Ta₃CS₃ (No. 11) by r²SCAN -> density of states at the Fermi energy 0.27 per eV per atom
NiGaTe (No. 166) by r2SCAN+rVV10 -> color coordinate L* 71, redness (a*) 4, color parameter b* -2, C* value in CIELAB color space 5
RbInW2O8 (P-3m1), holes by HSE06+SOC -> (S²σ/τ)_max at T = 300 K 22 ×10¹⁰ W/(m K² s), (S²σ/τ)_max at T = 600 K 27 ×10¹⁰ W/(m K² s), (S²σ/τ)_max at T = 900 K 28 ×10¹⁰ W/(m K² s)
P-421c Pd4S(100) on P31c Si3N4(10-10) by r2SCAN+rVV10 with HSE06 band edges (remark: this method failed a lab check: a barrier's change between two metals on one substrate) -> n-SBH 4.57 eV, p-SBH 1.57 eV
Sr₄Au₂Zn (No. 166) by r²SCAN -> color coordinate L* 67, redness (a*) 7, color parameter b* -3, C* value in CIELAB color space 7
Cu₃VTe₂Se₂(110) slab (No. 35), a half-occupied layer of Cu termination above Te, from the bulk band edges by HSE -> surface ionisation energy 4.58 eV
BaCuBi2 (Cmcm) by r2SCAN+rVV10 -> worst-axis resistivity scaling figure of merit ρ0 × λ 114 ×10⁻¹⁶ Ω m²
Cd₂As₃I (No. 15) by HSE06+SOC -> 900 K intrinsic carrier concentration 1.1e+16 cm⁻³
CsCa(N3)3·H2O (P-1) by r²SCAN -> electron occupation of the 1s subshell per hydrogen atom 0.4, centroid of the occupied H 1s PDOS (E_VBM = 0) -7.74 eV
Li2Ba2PuO6 (R-3m) by r²SCAN -> energy above the convex hull 29 meV per atom, atomization energy per atom 5.23 eV per atom, ρ 6.48 g/cm3, E_form (SOC) -2.763 eV per atom
La₂Ir₄CuSn₃ (No. 115) by r²SCAN -> density of states at the Fermi energy 0.51 per eV per atom
ZnBeO₂ (No. 122) by HSEsol -> calculated smallest direct gap 4.64 eV, ρ 5.03 g/cm3, energy relative to the most stable decomposition products 48 meV per atom
Rb₂K₂OAt₂ (No. 139) by r2SCAN+rVV10 -> K–O nearest-neighbor distance 2.68 Å, Rb–O nearest-neighbor distance 2.68 Å, K–At nearest-neighbor distance 3.75 Å
LaFeGe₂ (No. 65) by r²SCAN -> Fe–Ge nearest-neighbor distance 2.38 Å, La–Ge nearest-neighbor distance 3.23 Å
Pd2InSn (Pmmn) by r²SCAN -> bare plasma frequency ωpl 6.80 eV, square root of the mean-square Fermi velocity 8.76 ×10⁵ m/s, ρ0λ product 10.2 ×10⁻¹⁶ Ω m², ωp,min 5.13 eV, max. plasma freq. 7.87 eV, product of resistivity and electron mean free path along the most favourable axis 7.67 ×10⁻¹⁶ Ω m²
TlMnCrCl₆ (No. 149) by r2SCAN+U+rVV10 -> magnitude of ms(Mn) with SOC 4.49 μB, magnitude of ms(Cr) with SOC 2.76 μB, total ms (with SOC) 8.00 μB per formula unit
Hf₂Ti₄Au₃C₃ (No. 15) by r²SCAN -> bare plasma frequency ωpl 2.76 eV, square root of the mean-square Fermi velocity 2.67 ×10⁵ m/s, ρ0λ product 19.0 ×10⁻¹⁶ Ω m², ωp,min 1.61 eV, max. plasma freq. 3.24 eV, product of resistivity and electron mean free path along the most favourable axis 14.3 ×10⁻¹⁶ Ω m²
Ta₂Fe₄AlSi(100) slab (No. 123) by r²SCAN -> surface energy γ 2.39 J/m²
Y₄PtZn₂Al (No. 166) by r²SCAN -> spectral reflectance R(λ) at 450 nm 50 %, spectral reflectance R(λ) at 550 nm 48 %, spectral reflectance R(λ) at 633 nm 50 %, spectral reflectance R(λ) at 650 nm 50 %
AgZnAs (F-43m) by r2SCAN+rVV10 -> cell volume per atom 18.5 A^3/atom
ordered Rb₀.₂₅K₀.₇₅Si₂ (No. 191) by r²SCAN -> cell volume per atom 25.6 A^3/atom
Hf₂TaS₅Te (No. 8) by r2SCAN+D3(BJ) -> formation energy per atom -1.49 eV per atom
ordered Zn₂AsI₀.₅Br₀.₅ (No. 82), -1.6% biaxial strain in the (100) plane by HSE -> calculated E_gap 2.20 eV
Sc₆CoGa₂ (No. 189) by r²SCAN -> electric field gradient (EFG) Vzz at cobalt nuclei 9.82 ×10²¹ V/m², Co-site field-gradient asymmetry parameter 0.00, size of the Co NMR quadrupolar coupling CQ 99.8 MHz, Co NQR frequency ν_NQR (highest line) 21.4 MHz, electric field gradient (EFG) Vzz at gallium nuclei 11.0 ×10²¹ V/m², Ga-site field-gradient asymmetry parameter 0.00
NaSnN (No. 186) by r2SCAN+rVV10 and r2SCAN -> wavenumber of the most intense Raman band 497 cm-1, percent area of the most intense Raman band 49, absolute Raman efficiency of the dominant peak 600 ×10⁻⁹ per cm per sr, total Raman scattering efficiency 1200 ×10⁻⁹ per cm per sr, average electronic dielectric constant 7.35
PtAg₃ (No. 221), neutral point defect V_Ag, Ag-rich by r²SCAN -> formation energy without structural relaxation 1.28 eV
Pb₅Ge₄Si₃ (No. 156) by OFR2 -> N(E) within ~0.4 eV of EF 0.300 states/eV per atom
Na₂InNpCl₆ (No. 146) by r2SCAN+U -> Na–Cl nearest-neighbor distance 2.75 Å, Np–Cl nearest-neighbor distance 2.76 Å, In–Cl nearest-neighbor distance 3.10 Å
Au2Ag3, (100) film, about 10 Å thick, with Cd for the outermost Ag by SG4 (remark: doubtful) -> N(E) within ~0.2 eV of EF 0.312 states/eV per atom
CaFe2O4-type BaLa₂O₄ by r²SCAN -> cell volume per atom 17.9 A^3/atom
Hf₂ZrVN₄ (No. 47), on the lattice of Hf2ZrTiN4 by r²SCAN -> N(E) within ~0.2 eV of EF 0.290 states/eV per atom, spin polarisation of the electronic states near the Fermi level 2.81 %, maximum atom-resolved spin moment 2.086 μB
rhombohedral ZnSnF₆(011̄2) covered by orthorhombic ZnAs(010) by r2SCAN+rVV10 -> work of separation 0.27 J/m², shortest interatomic distance across the interface 2.16 Å, interfacial dipole -0.86 eV